PtSn4-type IrSn4, Mössbauer hyperfine parameters of 119Sn by r²SCAN -> δ(Sn) relative to CaSnO3 or SnO2 2.19 mm/s, Sn Mössbauer ΔE_Q -0.99 mm/s, Sn-site V_zz 11.1 ×10²¹ V/m², Sn quadrupolar asymmetry parameter η_Q 0.71
GeNb8 (Fmmm, no. 69) by r²SCAN -> plasma energy ħω_p 3.6 eV, ⟨v_F²⟩^(1/2) 0.34 ×10⁶ m/s, Allen–Dynes logarithmically averaged phonon energy 14 meV, Allen–Dynes root-mean-square phonon frequency ω_2 17 meV, Eliashberg function moment 2∫ω α²F(ω) dω 230 meV², median phonon energy weighted by α²F(ω)/ω 15 meV
La4P3 (R-3m, no. 166) by r²SCAN+rVV10 -> saturation magnetic polarisation J_s 0.022 T, spin polarisation P(E_F) -6 %
AlLa3S7Zn (P63, no. 173), temp. 300 K by r²SCAN -> frequency at which the normalised accumulated lattice thermal conductivity reaches 50% 36 cm^-1, frequency at which the normalised accumulated lattice thermal conductivity reaches 90% 97 cm^-1
Cu5Pt4 (I4/mmm, no. 139) by EAM (force field) -> elastic stiffness constant C44 74.47 GPa, highest Gamma-point phonon wavenumber of the calculated cell 235.2 cm^-1, ν_VRH 0.380, isotropic aggregate V_P 3.891 km s⁻¹, polycrystalline transverse sound velocity 1.710 km s⁻¹, elastic Debye temperature θ_D 247.2 K
HfO2 (Pca21), Fe on Hf's site by r²SCAN with HSE06 band edges -> (2−/3−) defect level above the top of the valence band 5.40 eV, (2−/3−) defect level below the bottom of the conduction band 0.69 eV, (3−/4−) defect level above the top of the valence band 5.57 eV, (3−/4−) defect level below the bottom of the conduction band 0.52 eV
Cs2KO12Pu3 (R-3m, no. 166) by r²SCAN+U -> E above hull 32 meV per atom, ρ_calc 6.13 g/cm³
DyLiO2 (Pnma, no. 62) by r²SCAN -> Li-site V_zz -0.26 ×10²¹ V/m², Li quadrupolar asymmetry parameter η_Q 0.11, magnitude of the Li quadrupole coupling constant 0.249 MHz, max. NQR freq. (Li) 0.125 MHz
Gd3O7Os (Amm2, no. 38) by r²SCAN and HSE06 (remark: signs depend on the cell's orientation) -> piezoelectric strain coefficient d15 1.4 pC/N, piezoelectric strain coefficient d24 -0.5 pC/N, piezoelectric strain coefficient d31 15.2 pC/N, piezoelectric strain coefficient d32 8.0 pC/N, piezoelectric strain coefficient d33 -60.1 pC/N
Ho3Ir3Ga8 (Immm) by r²SCAN (remark: metallic, and in good metals electrons carry most of the heat) -> ratio of bulk modulus to shear modulus 1.86, speed of longitudinal sound waves 4.21 km s⁻¹, speed of sound (transverse waves) 2.36 km s⁻¹, Debye-averaged speed of sound 2.62 km s⁻¹, θ_Debye 300 K, glass limit of κ_lat 0.73 W m-1 K-1
Cu2InLu2 (P4/mbm, no. 127) by r²SCAN -> reflectivity for light of wavelength 450 nm 46 %, reflectivity for light of wavelength 550 nm 56 %, reflectivity for light of wavelength 633 nm 62 %, reflectivity for light of wavelength 650 nm 62 %
PSSe3Y (P-1, no. 2) by r²SCAN+SOC -> Seebeck coefficient S (undoped, DOS scattering, 900 K) -681 uV/K
Al2AsSb (P-4m2) by SCAN+rVV10 -> E_f -0.35 eV/atom
Hg3Rb2Te4 (Pbcn, no. 60) by HSE -> calculated minimum direct band gap 1.87 eV, calculated band gap with SOC 1.67 eV, calculated SOC-corrected minimum direct gap 1.67 eV
AlAu2BaGa (I-4m2, no. 119) by r²SCAN -> N(E_F) 0.54 per eV per atom
Ca3Y3MgSe8 (R-3m) by r²SCAN+rVV10 -> Mg-site V_zz -0.04 ×10²¹ V/m²
(010) As3La4O4 surface (Amm2, no. 38), top layer As3La4O4, then As3La4O4 by r²SCAN -> vacuum work function 2.41 eV
amorphous Si56Ca32Al12 oxide by r²SCAN+rVV10 (remark: a learned potential made the glass) -> mean Born charge of Al 2.66 e, mean Born charge of Ca 2.35 e, mean Born charge of O -1.72 e, mean Born charge of Si 3.06 e
BFN2Sr2 (Pnma, no. 62), vacancy on the F sublattice by r²SCAN with HSE06 band edges -> number of unpaired electrons per defect of charge +1 0.00, number of unpaired electrons per defect of charge 0 1, number of unpaired electrons per defect of charge -1 0.00
Sr2AgSbO6 (P21/c), electrons by HSE06+SOC -> Seebeck coefficient at 600 K and a carrier concentration of 1e+18 cm⁻³ -800 uV/K, Seebeck coefficient at 600 K and a carrier concentration of 1e+19 cm⁻³ -602 uV/K, Seebeck coefficient at 600 K and a carrier concentration of 1e+20 cm⁻³ -403 uV/K, Seebeck coefficient at 600 K and a carrier concentration of 1e+21 cm⁻³ -201 uV/K
Ir2LaZnZr (I-4m2, no. 119) by r²SCAN -> CIELAB lightness 77, colour parameter a* 3, CIELAB b* (+ yellow, − blue) 1, metric chroma C*_ab 3
AsNi14V (P4/mmm, no. 123) by r²SCAN -> mean V Bader volume 9.1 Å3, mean Ni Bader volume 10.7 Å3, mean As Bader volume 13.6 Å3
AgCFeLa2 (P4/mmm, no. 123) by r²SCAN+SOC -> orbital magnetic moment of iron with spins along c 0.053 μ_B, orbital moment of Fe for a-axis magnetisation 0.034 μ_B, orbital moment of Ag for a-axis magnetisation -0.001 μ_B
CoPt6Ni5 (Cmmm) by GGA-PBEsol -> mean atomic volume 12.9 Å^3/atom
As5BGa4 (I-4m2, no. 119) by GGA-PBEsol -> elastic stiffness constant C13 54.24 GPa, elastic stiffness constant C33 132.8 GPa, elastic stiffness constant C44 60.34 GPa, ν_VRH 0.240, empirical Vickers hardness estimate 7.447 GPa, isotropic aggregate V_P 5.195 km s⁻¹
orthorhombic Y2Mo3O12 (Pbcn) by r²SCAN -> static dielectric constant κ 7.0
Na3Ag2AuF6 (C2/m) by GGA-PBEsol -> static dielectric constant κ 5.8
CaNb3O6 (Immm) by r²SCAN -> ratio of bulk modulus to shear modulus 1.93, speed of longitudinal sound waves 7.43 km s⁻¹, speed of sound (transverse waves) 4.11 km s⁻¹, Debye-averaged speed of sound 4.58 km s⁻¹, θ_Debye 592 K, glass limit of κ_lat 1.6 W m-1 K-1
Cd2In2Se5 (Pm) by r²SCAN+rVV10 -> B_0 38 GPa
Sc2Co2In (Cmmm) by r²SCAN -> E_f -0.34 eV/atom
Lu3O4 (C2/m, no. 12) by r²SCAN -> mean atomic volume 13.9 Å^3/atom
pseudobrookite-type O5Ti3 by r²SCAN -> shear modulus of elasticity 68 GPa, modulus of elasticity in tension 183 GPa